With r2SCAN shifted to the HSE06 gap, we obtain for K<sub>3</sub>MnO<sub>8</sub>Tl<sub>3</sub> (space group R-3m) a calculated offset of the absorption onset above the band gap of 0.71 eV, a photon energy hν at the 10 per micron onset of direct absorption of 3.53 eV, a direct contribution to the absorption coefficient at 589 nm of 0.00 per μm and a photovoltaic efficiency limit of a 0.5 μm film from direct optical transitions of 4.8 %.
Calculations on Y2ZnSe4 (space group Fd-3m) with HSE06 with spin–orbit coupling yield a S<sub>undoped</sub>(600 K) with DOS scattering of -754 μV K⁻¹ and a S<sub>undoped</sub>(900 K) with DOS scattering of -516 μV K⁻¹.
With DFT-LDA, we obtain for the neutral zinc self-interstitial in HgMgS<sub>3</sub>Zn (space group P3m1) (48-site supercell) a calculated widest band gap in the vicinity of the Fermi level of 0.670 eV and a calculated gap between the highest occupied and lowest unoccupied levels of 0.670 eV.
With r2SCAN meta-GGA, we obtain for YSc3Zn8 (space group P3m1) an optical absorption per unit volume of a small spherical particle in water between 400 and 700 nm of 23 μm²/μm³ and an optical absorption per unit volume of a small spherical particle in water between 700 and 1350 nm of 4.9 μm²/μm³.
With r2SCAN meta-GGA, we obtain for Zn2VN3 (space group Cmc21) an ε(0) of 16.2.
With r2SCAN meta-GGA, we obtain for In<sub>3</sub>Ir<sub>2</sub>RhY<sub>3</sub> (space group P-62m) a product of resistivity and electron mean free path along the least favourable axis of 29.3 ×10⁻¹⁶ Ω m².
Calculations on AgBa<sub>2</sub>Pt<sub>3</sub>Si<sub>4</sub> (space group P-4m2) with r2SCAN meta-GGA yield a Si 3p electron count per atom (filled states) of 3.1 and a DOS-weighted average of E − E<sub>F</sub> over occupied Si 3p states of -3.18 eV.
Calculations on Rh<sub>2</sub>SiV (space group I4/mmm) with r2SCAN meta-GGA yield a product of resistivity and electron mean free path along the least favourable axis of 22.0 ×10⁻¹⁶ Ω m².
With r2SCAN meta-GGA, we obtain for Ba2ScRuO6 (space group Fm-3m) a ratio of bulk modulus to shear modulus of 1.62, a longitudinal sound velocity of 6.78 km/s, a shear-wave speed c<sub>s</sub> of 3.95 km/s, an average speed of sound of 4.38 km/s, a Debye temp. of 548 K and a minimum lattice thermal conductivity of 1.4 W/mK.
Calculations on the (100) surface of LaPdSb2 (space group P4/nmm) (4.5 Å film) with HSE06 hybrid DFT (remark: doubtful: it includes the strain energy of another functional's geometry) yield a surface energy per unit area of 0.77 J m-2.
Calculations on K3AsBr6 (space group No. 14) with r2SCAN+rVV10 yield a convex hull distance ΔE<sub>hull</sub> of 23 meV/atom, a cohesive energy of 2.84 eV per atom and a theoretical density of 3.39 g/cc.
Calculations on ZnGe12Si16P3 (space group P1) with r2SCAN meta-GGA yield an electric field gradient V<sub>zz</sub> at Zn of -4.11 ×10²¹ V/m², an EFG asymmetry parameter η at the Zn site of 0.73, a Zn quadrupolar coupling constant C<sub>Q</sub> (absolute value) of 12.1 MHz and a highest Zn NQR frequency of 3.36 MHz.
Calculations on Cu<sub>4</sub>Ga<sub>3</sub>La<sub>2</sub>Rh (space group P-4m2) with r2SCAN meta-GGA yield an average QTAIM atomic volume of La of 21.6 Å3, an average QTAIM atomic volume of Rh of 20.5 Å3, an average QTAIM atomic volume of Cu of 16.0 Å3 and an average QTAIM atomic volume of Ga of 17.6 Å3.
With r2SCAN+rVV10, we obtain for CuInTe<sub>2</sub>(110) (I-42d) on a CuGaTe<sub>2</sub>(110) (I-42d) substrate an interfacial separation energy per unit area of 0.98 J m-2, a minimum distance across the interface of 2.55 Å and a potential step due to the interface dipole of -0.03 eV.
With r2SCAN meta-GGA, we obtain for ferroelectric CsH<sub>2</sub>O<sub>4</sub>P an elastic tensor component C<sub>11</sub> of 82.0 GPa, an elastic tensor component C<sub>12</sub> of 12.7 GPa, an elastic tensor component C<sub>13</sub> of 9.7 GPa, an elastic tensor component C<sub>22</sub> of 32.7 GPa, an elastic tensor component C<sub>23</sub> of 14.1 GPa and an elastic tensor component C<sub>33</sub> of 34.4 GPa.
Calculations on Pt<sub>3</sub>Rh<sub>2</sub>Ta (space group Fddd) with r2SCAN meta-GGA yield an interband contribution to ε<sub>2</sub> at 3 eV of 22 and an interband contribution to ε<sub>2</sub> at 5 eV of 8.9.